First-principles data

PBEsol+U predicts that rhombohedral SbCrF6 (R-3) has a lowest ω_opt(Γ) (< 0 if imaginary) of 123.0 1/cm.
GGA-PBEsol gives cubic YRhS (F-43m) a lowest ω_opt(Γ) (< 0 if imaginary) of 137.4 1/cm.